stannite SnHgCu2S4, uniaxial strain ε = -3% along [100] by r2SCAN → average volume per atom 21.2 Å³/atom
(BCl3)(BI2Cl) (space group Pm) by HSE06 → computed energy band gap 3.94 eV
AgFe2Cl6 (silver iron chloride) (space group No. 5) by r²SCAN+U+rVV10 → avg. Bader charge (Ag) 0.67 e, avg. Bader charge (Fe) 1.45 e, avg. Bader charge (Cl) -0.60 e
MoFeO4F (space group No. 129) by r²SCAN+U → incompressibility 100 GPa
Na2LiAlP2 (sodium lithium aluminum phosphide) (space group No. 64) by r2SCAN → Pugh's ductility index (B/G) 1.42, vl 6.37 km s⁻¹, transverse sound velocity 3.84 km s⁻¹, average acoustic velocity 4.25 km s⁻¹, θD 476 K, glass limit of κ_lat 1.1 W m⁻¹ K⁻¹
intermetallic Mg6RhIr (space group No. 25) by r2SCAN → interband contribution to ε2 at 3 eV 11, interband contribution to ε2 at 5 eV 4.2
BaCu2SnS4 (space group P3121) by r2SCAN → zz component of the Ba electric-field-gradient tensor in its principal axis system 7.57 ×10²¹ V/m², quadrupole asymmetry parameter for barium 0.35, Ba quadrupolar coupling constant CQ (absolute value) 43.2 MHz, highest nuclear quadrupole resonance frequency of barium 22.0 MHz, zz component of the Cu electric-field-gradient tensor in its principal axis system -1.57 ×10²¹ V/m², quadrupole asymmetry parameter for copper 0.51
NiH2I2 (space group No. 12) by r²SCAN+U+rVV10 → E_form -0.15 eV atom⁻¹